PBEsol gives ordered Sc$_{0.75}$Al$_{0.25}$N (R-3m, No. 166) a conventional cell volume (hexagonal axes) of 251.4 Å³, a number of atoms in the cell of 24 and a volume per atom of 10.47 Å³. PBEsol predicts that ZnCu$_{4}$ (C2/m, No. 12) has a unit-cell volume of 117.2 Å³, a number of atoms in the cell of 10 and a volume per atom of 11.72 Å³. PBE predicts that monoclinic copper germanium sulfide has a unit cell volume of 453.4 Å³ and a number of formula units Z of 4. PBEsol predicts that Tl2MnSnTe4 (I-42m) (remark: not the ground state) has a conventional cell volume (16 atoms) of 487.9 Å³. PBEsol predicts that La$_{4}$AgAuGa$_{4}$ (Cm, No. 8) has a unit cell volume of 483.3 Å³ and a number of atoms in the cell of 20. r²SCAN gives Zr$_{4}$PdZn (I422, No. 97) a unit-cell volume of 240.8 Å³ and a number of atoms in the cell of 12. PBEsol gives MgInAlO$_{4}$ (Imma, No. 74) a cell volume V (28 atoms) of 312.9 Å³. PBE predicts that titanium dioxide (P3$_{1}$21, No. 152) has a conventional cell volume (9 atoms) of 171.7 Å³ and a volume per atom of 19.08 Å³. r²SCAN gives HfV$_{3}$In$_{2}$C$_{2}$ (P3m1, No. 156) a volume of the conventional unit cell of 115.4 Å³ and a number of atoms in the cell of 8. PBE gives InScAl$_{2}$O$_{6}$ (P2$_{1}$/c, No. 14) a cell volume V (20 atoms) of 225.1 Å³. r²SCAN predicts that NaPd2Tl3 (Cmcm) has a cell volume V (24 atoms) of 534.5 Å³. r²SCAN gives SrCaAgInAs$_{2}$H$_{2}$ (Pmna, No. 53) a unit cell volume (32 atoms) of 624.0 Å³.